Task: estimate the r2SCAN meta-GGA result for a random alloy of La0.7Ca0.3Mg2Ni9 in R-3m.
Answer: atomic volume 13.3 A^3/atom

Task: estimate the DFT-LDA result for MgHgZn2Se4 in R3m.
Answer: atomic volume 24.3 A^3/atom